Simulation summary

formula	space group	method	total magnetic moment per atom [μB per atom]
F6HfPd	#163	r2SCAN meta-GGA	0.00
B2CoIr5Mg2	#127	r2SCAN meta-GGA	0.00
C2Cl9Sc5	#2	r2SCAN meta-GGA	0.00
Ag3F6I2Sn	#12	r2SCAN meta-GGA	0.05
Li4BaCu3F12	Im-3	r2SCAN meta-GGA	0.15
LaO4SrV	#107	r2SCAN+U	0.00
RbCaTiCl6	C2/c	r2SCAN+U+rVV10	0.11
Ge2Hg3Rb4Se12Zn3	#15	r2SCAN meta-GGA	0.00